DFT results

With r²SCAN, we obtain for Ge2 Mg2 Ni1 Pd1 [Ibam] an enthalpy of formation of -0.39 eV/atom.
Calculations on Ag1 Cu2 F5 [P2_1/m] with r2SCAN+U yield a Bader volume averaged over Ag sites of 17.2 Å^3, a Bader volume averaged over Cu sites of 9.1 Å^3 and a Bader volume averaged over F sites of 13.0 Å^3.
With r²SCAN, we obtain for SrPdSi3 [I4mm] a stiffness coefficient c11 of 140 GPa, a stiffness coefficient c12 of 65.2 GPa, a stiffness coefficient c13 of 69.4 GPa, a stiffness coefficient c33 of 153 GPa, a stiffness coefficient c44 of 60.0 GPa and a stiffness coefficient c66 of 43.1 GPa.
Calculations on Cu3 Se2 Te2 V1(021) [Cmm2] (outermost layer 3 Cu, subsurface Se, from the bulk band edges) with r²SCAN yield a VBM depth below vacuum of 5.53 eV.
With r2SCAN+U and HSE06, we obtain for CaLaFeSnO6 [Pc] an ω_LO,max of 693 1/cm.
Calculations on La2 Sn1 Te1 [R-3m] (elements: metals) with r2SCAN+rVV10 yield a lowest antisite pair formation energy of 0.11 eV.
With r2SCAN+rVV10, we obtain for nitrosyl bromide [P2_1/c] an effective electron mass at 6° to the c direction of 1.1 m_0, an electron effective mass along b of 3.2 m_0 and an effective mass of electrons at an angle of 6° to the normal of the (100) plane of 4.6 m_0.
Calculations on pyrite-type GeN2 with PET-OMAD-S (machine-learned potential) yield a longitudinal sound velocity v_l (polycrystalline) of 9.120 km s⁻¹, a S-wave velocity of the polycrystalline material of 5.972 km s⁻¹ and an elastic Debye temperature θ_D of 952.3 K.
With r²SCAN, we obtain for Sc4Sb3Se [Cmmm] a plasma frequency along the a axis of 3.4 eV, a plasma frequency along the b axis of 3.5 eV and an ω_p (E ∥ c) of 3.5 eV.
With GGA-PBEsol, we obtain for D022 VPd3 [I4/mmm] a magnetic moment of 0.09 μ_B/atom.
With r²SCAN, we obtain for the (130) surface of YBO2Se [Cmc21] (ending in Se over O, from the bulk band edges) a CBM depth below vacuum of 3.51 eV.
With r²SCAN, we obtain for La2RuZn16 [R3m] a CIELAB lightness L* of 84, an a* of -1, a b* coordinate in CIELAB colour space of 4 and a CIELAB chroma C* of 4.
With r²SCAN, we obtain for the (010) surface of Ti3MoCo2Si3 [Amm2] (21.5 Å film) a work function φ of 4.08 eV.
Calculations on As3 La6 Se2 Te1 [C2/m] with r2SCAN+rVV10 yield a calculated SOC-corrected band gap of 0.00 eV.
Calculations on B2 Fe5 Mn1 Nb2 [P4/mbm] with r²SCAN yield a Bader volume averaged over Nb sites of 12.7 Å^3, a Bader volume averaged over Mn sites of 11.5 Å^3, a Bader volume averaged over Fe sites of 11.3 Å^3 and a Bader volume averaged over B sites of 8.5 Å^3.
Calculations on Br2 F1 La2 N1 [Ibam] with HSE yield a calculated bandgap energy of 3.76 eV.